Calculated properties

| Crystal | Space group | Functional | Result |
|---|---|---|---|
| monoclinic TiHf₂ScC₄ | P2/m | BEEF-vdW | unit cell volume (Z = 1) 96.00 Å³; volume per atom 12.00 Å³ |
| Pt4SiGe3 | Pm | DFT (PBE) | unit cell volume (8 atoms) 132.8 Å³ |
| trigonal Au₇NaRb₂ | P3m1 | r2SCAN meta-GGA | unit cell volume (Z = 2) 517.2 Å³ |
| NiFe | Pm-3m | DFT (PBEsol) | unit cell volume 22.09 Å³; number of formula units Z 1 |
| cubic NiNa₂F₆ | Fm3̄m | vdW-DF-cx | unit cell volume (Z = 4) 441.5 Å³ |
| skutterudite Co₄NaSb₁₂ | - | PET-OMat-S (machine-learned potential) | unit cell volume 771.6 Å³; number of atoms in the cell 34 |
| tetragonal Au₃Ta | I4/mmm | DFT (PBEsol) | unit cell volume (8 atoms) 135.3 Å³ |
| tetragonal rubidium hydroxide | P4/nmm | r2SCAN meta-GGA | unit cell volume 94.50 Å³; number of formula units Z 2; volume per atom 15.75 Å³ |
| Mn2GeN3 | Cmc21 | r2SCAN meta-GGA | unit cell volume 280.1 Å³; number of formula units Z 4; volume per atom 11.67 Å³ |
| hexagonal RuZrHf₂N₄ | P6̄m2 | AM05 | unit cell volume (8 atoms) 88.41 Å³; volume per atom 11.05 Å³ |
| tetragonal Co₄WNb₅ | P4/mmm | DFT (PBEsol) | unit cell volume 143.4 Å³; number of formula units Z 1 |
| monoclinic FeOCl·2H₂O | P2₁ | DFT (PBE) | unit cell volume 290.3 Å³; number of atoms in the cell 18 |